We ran r²SCAN on a (11-20)-oriented surface of La2In in P-6m2, hexagonal (outermost layer La2In, subsurface La2In) and found that its displacement of surface indium atoms away from the middle of the slab is -0.07 angstrom.
When the (010) surface of TmWO4Cl in P-1 (ending in Cl over O) is calculated with r²SCAN, the displacement of surface chlorine atoms away from the middle of the slab is 0.18 angstrom.
When a (100)-oriented surface of Zn2Ti3O8 in P4332, cubic (outermost layer Zn, subsurface TiO4) is calculated with r²SCAN, the displacement of surface zinc atoms away from the middle of the slab is -0.69 angstrom.
When a (01-12)-oriented surface of Ca2Pd3Al in R-3m, rhombohedral (outermost layer half a layer of PdAl, subsurface Ca) is calculated with r²SCAN, the displacement of surface aluminum atoms away from the middle of the slab is -0.20 angstrom and the displacement of surface palladium atoms away from the middle of the slab is -0.20 angstrom.
We ran r²SCAN on the (100) surface of YNiSb in F-43m (ending in half a plane of Ni over YSb) and found that its displacement of surface nickel atoms away from the middle of the slab is -0.48 angstrom.
We ran r²SCAN on a (131)-oriented surface of LaY5S6 in C2/m, monoclinic (outermost layer LaY5S6, subsurface LaY5S6) and found that its displacement of surface yttrium atoms away from the middle of the slab is -0.19 angstrom and its displacement of surface lanthanum atoms away from the middle of the slab is -0.05 angstrom.
We ran r²SCAN on a (001)-oriented surface of FeCo3Ga2 in P4/mmm, tetragonal (outermost layer half a layer of Co, subsurface Ga, Co and Fe) and found that its displacement of surface cobalt atoms away from the middle of the slab is -0.22 angstrom.
When a (31-1)-oriented surface of SbS2 in C2/m, monoclinic (outermost layer S, subsurface Sb) is calculated with r2SCAN+rVV10, the displacement of surface sulfur atoms away from the middle of the slab is -0.03 angstrom.
We ran r²SCAN on a (100)-oriented surface of FeNi2 in C2/m, monoclinic (outermost layer FeNi, subsurface 2 Ni) and found that its displacement of surface iron atoms away from the middle of the slab is -0.09 angstrom and its displacement of surface nickel atoms away from the middle of the slab is -0.14 angstrom.
When the (011) surface of Rb3NpO4(OH)2·H2O in P21/c (ending in RbO over half a plane of H and H) is calculated with r²SCAN, the displacement of surface oxygen atoms away from the middle of the slab is -0.04 angstrom and the displacement of surface rubidium atoms away from the middle of the slab is -0.12 angstrom.
We ran r²SCAN on a (01-1)-oriented surface of Sr2Sc2(B2O5)(BO3)2 in P-1, triclinic (outermost layer Sr, subsurface O) and found that its displacement of surface strontium atoms away from the middle of the slab is -0.68 angstrom.
When a (001)-oriented surface of CuC2S2O6F6 in P-1, triclinic (outermost layer 2 F, subsurface F) is calculated with r2SCAN+rVV10, the displacement of surface fluorine atoms away from the middle of the slab is 0.02 angstrom.
When a (010)-oriented surface of La4As3O4 in Amm2, orthorhombic (outermost layer La4As3O4, subsurface La4As3O4) is calculated with r²SCAN, the displacement of surface lanthanum atoms away from the middle of the slab is -0.14 angstrom.
When a (10-10)-oriented surface of Zr10Ga6N in P-31m, trigonal (outermost layer 2 Ga, subsurface 2 Zr) is calculated with r²SCAN, the displacement of surface gallium atoms away from the middle of the slab is -0.01 angstrom.
When a (101)-oriented surface of V6Ga2C in I4/mmm, tetragonal (outermost layer V, subsurface V2Ga) is calculated with r²SCAN, the displacement of surface vanadium atoms away from the middle of the slab is 0.22 angstrom.
When a (100)-oriented surface of Ca3Ga2Ge4O14 in C2, monoclinic (outermost layer O, subsurface Ca) is calculated with r²SCAN, the displacement of surface oxygen atoms away from the middle of the slab is -0.08 angstrom.
When the (010) surface of Mg2NiO3 in Immm (ending in Mg2NiO3 over Mg2NiO3) is calculated with r2SCAN+U, the displacement of surface oxygen atoms away from the middle of the slab is 0.01 angstrom, the displacement of surface magnesium atoms away from the middle of the slab is -0.03 angstrom and the displacement of surface nickel atoms away from the middle of the slab is -0.03 angstrom.
We ran r²SCAN on a (100)-oriented surface of BaSrSi in Pnma, orthorhombic (outermost layer Ba, subsurface Sr) (remark: The ionisation energy lies outside the usual range, so it may be wrong) and found that its displacement of surface barium atoms away from the middle of the slab is -0.28 angstrom.
When a (001)-oriented surface of AlTa2O6 in P42/mnm, tetragonal (outermost layer TaO2, subsurface AlO2) is calculated with r²SCAN, the displacement of surface tantalum atoms away from the middle of the slab is -0.24 angstrom and the displacement of surface oxygen atoms away from the middle of the slab is 0.28 angstrom.
We ran r2SCAN+rVV10 on a (001)-oriented surface of Sr2In3Bi3 in Pmmm, orthorhombic (outermost layer half a layer of InBi, subsurface In) and found that its displacement of surface indium atoms away from the middle of the slab is -0.25 angstrom and its displacement of surface bismuth atoms away from the middle of the slab is 0.70 angstrom.
When a (0001)-oriented surface of Li2CuAs in P63/mmc, hexagonal (outermost layer Li, subsurface CuAs) is calculated with r²SCAN, the displacement of surface lithium atoms away from the middle of the slab is -0.08 angstrom.
When a (110)-oriented surface of Zr2Ni2In in P4/mbm, tetragonal (outermost layer half a layer of In, subsurface Zr) is calculated with r²SCAN, the displacement of surface indium atoms away from the middle of the slab is -0.05 angstrom.
We ran r²SCAN on a (001)-oriented surface of Cu3Al in Pmmn, orthorhombic (outermost layer CuAl, subsurface 2 Cu) and found that its displacement of surface copper atoms away from the middle of the slab is -0.16 angstrom and its displacement of surface aluminum atoms away from the middle of the slab is -0.12 angstrom.
When the (10-4) surface of Mn3(AsO4)2 in P21/c (ending in half a plane of O over half a plane of O and O) is calculated with r2SCAN+U, the displacement of surface oxygen atoms away from the middle of the slab is -0.22 angstrom.
We ran r²SCAN on the (0001) surface of Zr5NiSb3 in P63/mcm (ending in half a plane of Zr2Ni over Zr3Sb3) and found that its displacement of surface zirconium atoms away from the middle of the slab is -0.16 angstrom and its displacement of surface nickel atoms away from the middle of the slab is -0.49 angstrom.
When a (100)-oriented surface of SrSe2O5 in P-1, triclinic (outermost layer O, subsurface O and 2 Se) is calculated with r²SCAN, the displacement of surface oxygen atoms away from the middle of the slab is 0.04 angstrom.
We ran r²SCAN on a (110)-oriented surface of sulvanite Cu3NbSe4 in P-43m, cubic (outermost layer half a layer of Cu2Se2, subsurface CuNbSe2) and found that its displacement of surface copper atoms away from the middle of the slab is -0.36 angstrom and its displacement of surface selenium atoms away from the middle of the slab is 0.02 angstrom.
When a (-111)-oriented surface of In2CrTiF8 in P-1, triclinic (outermost layer F, subsurface F and F) is calculated with r2SCAN+U+rVV10, the displacement of surface fluorine atoms away from the middle of the slab is -0.10 angstrom.
We ran r²SCAN on the (10-10) surface of Ho5Ge3C in P63/mcm (ending in Ge over Ho) and found that its displacement of surface germanium atoms away from the middle of the slab is -0.13 angstrom.
We ran r2SCAN+rVV10 on a (102)-oriented surface of C7H6CuMo2N4O7 in P-1, triclinic (outermost layer O (out of OH), subsurface O, O, H (out of OH) and MoC3OH3) and found that its displacement of surface oxygen atoms away from the middle of the slab is -0.01 angstrom.
We ran r2SCAN+rVV10 on a (0001)-oriented surface of Pt2Te3 in R-3m, rhombohedral (outermost layer Te, subsurface Pt, Te, Te and Pt) and found that its displacement of surface tellurium atoms away from the middle of the slab is 0.06 angstrom.
When a (10-11)-oriented surface of SrIr2P2 in P3221, trigonal (outermost layer half a layer of SrIr, subsurface P) is calculated with r²SCAN, the displacement of surface iridium atoms away from the middle of the slab is -0.22 angstrom and the displacement of surface strontium atoms away from the middle of the slab is -0.08 angstrom.